First-principles data

Ta$_2$S$_5$ in Cmmm | HISS | lowest optical phonon at the zone centre (negative if imaginary) -248.8 cm⁻¹
WNi3 in I4/mmm | GGA-PBEsol | lowest optical phonon at the zone centre (negative if imaginary) 183.6 cm⁻¹ | resistivity from phonons at 300 K (in the basal plane) 16.06 μΩ cm | resistivity from phonons at 300 K (along c) 53.15 μΩ cm | electron-phonon coupling constant λ 0.371 | electrons' mean free path at 300 K 5.551 nm
AgAlSnS$_4$ in I$\bar{4}$, +1.6% (001) biaxial strain, out-of-plane dimension fixed | r²SCAN | lowest optical phonon at the zone centre (negative if imaginary) 56.87 cm⁻¹ | mean electronic relative permittivity 5.526 | long-wavelength refractive index (mean over directions) 2.351 | birefringence (extraordinary less ordinary index) -0.048
Mo$_2$NbW$_5$ in Cmmm | PET-MAD-S 1.6 (machine-learned potential) | lowest optical phonon at the zone centre (negative if imaginary) 107.8 cm⁻¹
HgZnCdSe$_3$ in Cc, uniaxially strained by +2% along [010] | r²SCAN | lowest optical phonon at the zone centre (negative if imaginary) 26.57 cm⁻¹
TlSeS in P2$_1$/c | PET-MAD-S 1.6 (machine-learned potential) | lowest optical phonon at the zone centre (negative if imaginary) 28.98 cm⁻¹
CaN2Sn in I-42d, no. 122 | PET-OMat-S (machine-learned potential) (remark: doubtful: it relaxed to a cell whose proportions differ from the given one's by over 8%) | lowest optical phonon at the zone centre (negative if imaginary) 156.9 cm⁻¹
CaMg$_3$Ta$_2$N$_6$ in P1, with the lattice vectors of CaMg$_3$As$_2$N$_6$ | r²SCAN | lowest optical phonon at the zone centre (negative if imaginary) 138.2 cm⁻¹ | mean electronic relative permittivity 5.026 | long-wavelength refractive index (mean over directions) 2.242
Be$_2$Zn$_2$Se$_3$S in Cm | r²SCAN | lowest optical phonon at the zone centre (negative if imaginary) 66.51 cm⁻¹ | mean electronic relative permittivity 5.798 | long-wavelength refractive index (mean over directions) 2.408
zinc selenide in P3m1 | GGA-PBEsol | lowest optical phonon at the zone centre (negative if imaginary) 21.02 cm⁻¹
Fe$_7$Ni in R$\bar{3}$m | r²SCAN | lowest optical phonon at the zone centre (negative if imaginary) 159.2 cm⁻¹
Ag$_2$MnPbSe$_4$ in I$\bar{4}$2m | r²SCAN | lowest optical phonon at the zone centre (negative if imaginary) 35.96 cm⁻¹
CsTl$_2$InBr$_4$ in P2/m | GGA-PBEsol | lowest optical phonon at the zone centre (negative if imaginary) -30.41 cm⁻¹ | mean electronic relative permittivity 4.631 | long-wavelength refractive index (mean over directions) 2.152
tin sesquiselenide in R$\bar{3}$m | LDA | lowest optical phonon at the zone centre (negative if imaginary) 54.16 cm⁻¹
KNaCd2Bi2 in P4mm | PET-MAD-S 1.6 (machine-learned potential) | lowest optical phonon at the zone centre (negative if imaginary) 30.75 cm⁻¹
In$_2$PbCl$_2$Br$_2$ in C2/m | r²SCAN+rVV10 | lowest optical phonon at the zone centre (negative if imaginary) 26.26 cm⁻¹
PtNiGe$_2$Si$_2$ in R$\bar{3}$m | r²SCAN | lowest optical phonon at the zone centre (negative if imaginary) 57.36 cm⁻¹
In$_2$As in P6$_3$/mmc | HSE | lowest optical phonon at the zone centre (negative if imaginary) -59.55 cm⁻¹
WSiGe in P3212, on the lattice of TaSiGe | GGA-PBEsol | lowest optical phonon at the zone centre (negative if imaginary) 106.1 cm⁻¹
CaSr$_3$S$_4$ in P4/mmm | GGA-PBEsol | lowest optical phonon at the zone centre (negative if imaginary) 63.09 cm⁻¹ | mean electronic relative permittivity 4.934 | long-wavelength refractive index (mean over directions) 2.221 | birefringence (extraordinary less ordinary index) 0.002
Mg2Zn2S3Te in Amm2 | r²SCAN | lowest optical phonon at the zone centre (negative if imaginary) 53.39 cm⁻¹
silver(II) sulfate in P$\bar{1}$, +1.5% equibiaxial strain in (010) | GGA-PBEsol | lowest optical phonon at the zone centre (negative if imaginary) 64.51 cm⁻¹
scandium monogermanide in Cmcm, sheared by +4.5% between the [001] and [100] axes | GGA-PBEsol | lowest optical phonon at the zone centre (negative if imaginary) 113.2 cm⁻¹
RbInO$_2$ in R3m | PET-OMAD-S+D3(BJ) (machine-learned potential) | lowest optical phonon at the zone centre (negative if imaginary) 78.40 cm⁻¹ | mean lattice thermal conductivity at 300 K 9.106 W/(m K) | lattice thermal conductivity across the c axis at 300 K 10.98 W/(m K) | lattice thermal conductivity along the c axis at 300 K 5.362 W/(m K) | mean lattice thermal conductivity at 300 K with a single isotope of each element 9.185 W/(m K)